Computed values

With r²SCAN with HSE06 band edges, we obtain for the point defect F_{Se} in wurtzite beryllium selenide an unpaired-electron count n_unp at a net charge of +1 of 0.00, an unpaired-electron count n_unp at a net charge of 0 of 1 and an unpaired-electron count n_unp at a net charge of -1 of 0.00.
Calculations on Li on Ca's site in Ca3ZrSi2O9 (P21/c) (site 4e at 0.36 0.08 0.39) with r²SCAN with HSE06 band edges (remark: further charges may be stable) yield an unpaired-electron count n_unp at a net charge of 0 of 1 and an unpaired-electron count n_unp at a net charge of -1 of 0.00.
Calculations on the point defect Al_{Si} in wurtzite-derived beryllium silicon nitride with r²SCAN with HSE06 band edges (remark: further charges may be stable) yield an unpaired-electron count n_unp at a net charge of 0 of 1 and an unpaired-electron count n_unp at a net charge of -1 of 0.00.
Calculations on the point defect Srᵢ in scheelite-type strontium molybdate with r²SCAN with HSE06 band edges (remark: further charges may be stable) yield an unpaired-electron count n_unp at a net charge of +2 of 0.00, an unpaired-electron count n_unp at a net charge of +1 of 1 and an unpaired-electron count n_unp at a net charge of 0 of 2.